First-principles data

With HSE06 with spin-orbit coupling, we obtain for PbAl2Te4 in I422 a computed energy band gap of 0.62 eV. With the learned potential PET-MAD (on structures that it relaxed and DFT didn't), we obtain for CaY2Se4 in Imma (ion: Ca, by: vacancy) a Ca vacancy migration barrier from a machine-learned potential of 0.63 eV.